| formula | space group | theory | result |
|---|---|---|---|
| rhombohedral K2Sn2O3 | - | rev-vdW-DF2 | volume of the unit cell (hexagonal axes, 21 atoms) 448.6 Å³; volume per atom 21.36 Å³ |
| MnRhNiZn | Pmmm | SevenNet-0 (machine-learned potential) | cell volume (4 atoms) 52.81 Å³; volume per atom 13.20 Å³ |
| Au3Ag2 | I4/mmm | EAM (force field) | unit cell volume 168.2 Å³; number of atoms in the cell 10 |
| Au2ZnGe | Fm-3m | GGA-PBEsol | unit cell volume (16 atoms) 267.2 Å³ |
| Fr4SnPo2Se | C2/c | r2SCAN+rVV10 | cell volume V (Z = 8) 3198 Å³ |
| MgY4Se7 | Cm | DFT-LDA | volume of the unit cell 569.4 Å³; number of formula units Z 2; volume per atom 23.72 Å³ |
| PAs3Te6 | P21/m | r²SCAN | unit-cell volume (Z = 2) 624.7 Å³ |
| TiNiRh2 | Cmcm | r²SCAN | cell volume 212.2 Å³; number of atoms in the cell 16 |
| Y2Zr2Ag | I4/mmm | HSE | cell volume V (Z = 2) 253.0 Å³ |
| α-CoI2 | - | BEEF-vdW | volume of the conventional unit cell 101.8 Å³; number of formula units Z 1 |
| Y4CS2 | Cmmm | optB88-vdW | unit cell volume (14 atoms) 315.8 Å³ |
| Al2Y | I4/mmm | GGA-PBEsol | volume of the conventional unit cell 123.1 Å³; number of atoms in the cell 6 |